DFT results

When trigonal Nb10Si6B (P-31m, #162) is calculated with r2SCAN meta-GGA, the G is 131 GPa, the Young's modulus E is 325 GPa, the negative ratio of transverse to axial strain is 0.24, the crystal density is 7.01 g/cm³, the modulus of hydrostatic compression is 208 GPa and the universal anisotropy index A^U is 0.12. When orthorhombic ordered LaCo2Mg0.5Zn0.5 (Amm2, #38) is calculated with PET-OMat-S (machine-learned potential), the average volume per atom is 19.9 Å^3/atom. We ran r²SCAN+rVV10 on RbKPaCl6 (P-31c) and found that its magnitude of the Pa spin magnetic moment with spin-orbit coupling is 0.86 Bohr magnetons and its total m_s (with SOC) is 0.93 μB per formula unit. We ran DFT (PBEsol) on orthorhombic Zn3AuCu2Pd6 (Cmmm, #65) and found that its E_form is -0.36 eV/atom. When HoNiSb (F-43m) (at 600 K) is calculated with r2SCAN meta-GGA, the lattice heat conductivity is 4.7 W/(m K), the monoisotopic lattice thermal conductivity is 4.7 W/(m K), the lattice thermal conductivity at a grain size of 100 nm is 3.7 W/(m K), the lattice thermal diffusivity (D_lat) is 2.4 mm²/s, the volumetric heat capacity at constant volume is 1.98 MJ/(m³ K) and the mode-heat-capacity-weighted average anharmonic linewidth as a percentage of frequency is 2.3. We ran r2SCAN meta-GGA on monoclinic Ti2AmO6 (C2/m, #12) and found that its hull distance is 1 meV atom⁻¹, its cohesive energy of the solid is 6.44 eV/atom, its crystal density is 6.55 g/cm³ and its SOC-corrected formation energy is -3.290 eV/atom. When Hf2Ru12P7 (P-6) is calculated with r2SCAN meta-GGA, the second-order elastic constant C11 is 421 GPa, the second-order elastic constant C12 is 228 GPa, the second-order elastic constant C13 is 177 GPa, the second-order elastic constant C33 is 363 GPa and the second-order elastic constant C44 is 148 GPa. When Si on Cu's site in La3CuSiS7 (P63) is calculated with r²SCAN with HSE06 band edges (remark: further charges may be stable), the emission linewidth at room temperature for hole capture by the +1 charge state is 0.37 eV. When filled skutterudite Ru4LaAs12 is calculated with r2SCAN meta-GGA, the electric field gradient (EFG) V_zz at lanthanum nuclei is 0.00 ×10²¹ V/m², the electric field gradient (EFG) V_zz at ruthenium nuclei is 6.00 ×10²¹ V/m², the Ru-site field-gradient asymmetry parameter is 0.00, the Ru quadrupolar coupling magnitude is 66.8 MHz, the frequency of the uppermost Ru NQR line is 20.0 MHz and the electric field gradient (EFG) V_zz at arsenic nuclei is -14.3 ×10²¹ V/m². We ran r²SCAN+rVV10 on tetragonal HgGeSb2 (I-42d, #122) and found that its 5d-projected electron count per Hg site in the occupied bands is 9.9, its centroid of the occupied Hg 5d PDOS (E_F = 0) is -7.62 eV, its 4s-projected electron count per Ge site in the occupied bands is 1.4, its centroid of the occupied Ge 4s PDOS (E_F = 0) is -9.55 eV, its 4p-projected electron count per Ge site in the occupied bands is 2.6 and its centroid of the occupied Ge 4p PDOS (E_F = 0) is -4.31 eV. We ran r²SCAN+rVV10 on Sb-121 Mossbauer data on monoclinic Ba5Sb2O2 (C2/m, #12) and found that its δ_IS (Sb, rel. to InSb) is 1.02 mm/s, its e²qQ for Sb is -0.87 mm/s, its electric field gradient (EFG) V_zz at antimony nuclei is 1.99 ×10²¹ V/m² and its Sb-site field-gradient asymmetry parameter is 0.29. When tetragonal RhZr2Mg (P4mm, #99) is calculated with r2SCAN meta-GGA, the ρλ along the worst axis is 24.3 ×10⁻¹⁶ Ω m². When tetragonal CaFr2H4 (I4/mmm, #139) (calculated at 300 K) is calculated with r2SCAN meta-GGA, the lattice thermal conductivity along the a axis is 3.1 W/(m K), the κ_L along b is 3.1 W/(m K) and the κ_ph ∥ c is 1.2 W/(m K). When conduction-band electrons in orthorhombic Zn2HgS3 (Fdd2, #43) is calculated with r²SCAN + spin-orbit coupling, the maximum S²σ/τ at room temperature is 1.6 ×10¹⁰ W/(m K² s), the maximum S²σ/τ at 600 K is 4.2 ×10¹⁰ W/(m K² s) and the maximum S²σ/τ at 900 K is 7.5 ×10¹⁰ W/(m K² s). We ran PBE0 on trigonal Cu2Mg2Ca3As4 (P-3m1, #164) (using the Sr3Mg2Cu2As4 cell parameters) and found that its calculated E_g^dir is 1.580 eV. We ran r2SCAN meta-GGA on cubic Ag3AsSe4 (P-43m, #215) (under biaxial strain of -0.8% in the (111) plane) and found that its unit cell dimension a is 5.925 Å, its crystal density is 5.704 g/cm³, its nearest-neighbor distance averaged over all atoms is 2.479 Å, its d_min(As–first shell) is 2.390 Å, its distance from As to its farthest first-shell neighbor is 2.394 Å and its strain along the (111) plane normal is 0.927 %. We ran r2SCAN meta-GGA on cubic Pt4IrU (F-43m, #216) and found that its magnitude of the U spin magnetic moment with spin-orbit coupling is 1.26 Bohr magnetons, its magnitude of the Ir spin magnetic moment with spin-orbit coupling is 0.72 Bohr magnetons and its total m_s (with SOC) is 0.22 μB per formula unit. When monoclinic Al2Sr2Si3 (C2/m, #12) is calculated with r2SCAN meta-GGA, the ρλ along the worst axis is 73.2 ×10⁻¹⁶ Ω m². We ran r²SCAN+U on CrIrSbO6 (P42nm) and found that its average volume per atom is 10.8 Å^3/atom. When tetragonal Pt2MnZr(100) (I4/mmm, #139) (8.0 Å thick film) is calculated with HSE06 hybrid DFT, the calculated E_g is 0.00 eV. When orthorhombic AlIr2La2 (Cmce, #64) is calculated with r2SCAN meta-GGA, the ρλ along the worst axis is 21.7 ×10⁻¹⁶ Ω m². We ran DFT-LDA on rhombohedral CAl4Cl6O (R3m, #160) (remark: doubtful) and found that its directional harmonic mean hole mass ⟨1/m_h*⟩⁻¹ is 1.510 m₀. When cubic GaIrTiSr (F-43m, #216) is calculated with r2SCAN meta-GGA, the average electron effective mass is 0.93 m₀. We ran r2SCAN meta-GGA on tetragonal Al3Ru2Mg (P4/mmm, #123) and found that its G is 93.2 GPa, its Young's modulus E is 225 GPa, its negative ratio of transverse to axial strain is 0.21, its crystal density is 5.78 g/cm³, its modulus of hydrostatic compression is 122 GPa and its universal anisotropy index A^U is 0.79. When the (11-23) surface of GaC3NH12 (R3m) is calculated with r²SCAN+rVV10 (remark: may be polar), the E_surf is 0.28 J m-2. When Fr2AmO3 (Cmc21) is calculated with r2SCAN meta-GGA, the magnetic moment on the americium atom is 4.40 Bohr magnetons. We ran r²SCAN+rVV10 on trigonal Bi2In2NaFr (P-3m1, #164) and found that its average volume per atom is 36.3 Å^3/atom. We ran r²SCAN with HSE06 band edges on Ce_{Ca} in rocksalt CaO (remark: further charges may be stable) and found that its unpaired-spin count for q = +2 is 0.00 and its unpaired-spin count for q = +1 is 1. We ran r²SCAN+rVV10 on monoclinic H4O10USe2 (P2_1/c, #14) and found that its 6d-projected electron count per U site in the occupied bands is 1.7, its occupied U 6d band center relative to the valence band maximum is -3.18 eV, its 5f-projected electron count per U site in the occupied bands is 2.6, its occupied U 5f band center relative to the valence band maximum is -1.45 eV, its 1s-projected electron count per H site in the occupied bands is 0.4 and its occupied H 1s band center relative to the valence band maximum is -7.67 eV. We ran r²SCAN+rVV10 on tetragonal GaZn2CuTe4 (I-42m, #121) and found that its effective mass of electrons in the (001) plane is 0.22 m₀ and its conduction-band effective mass along c is 0.26 m₀. Experiment gives MnSO3 (phase not stated) a density of 4 g/cm³ (298 K). We ran r²SCAN+U on rhombohedral MnSO3 (R-3, #148) and found that its hull distance is 89 meV atom⁻¹ and its crystal density is 3.46 g/cm³. When monoclinic TiPaKO5 (C2/c, #15) is calculated with r2SCAN meta-GGA, the valence-band separation E_v1 − E_v2 is 0.30 eV.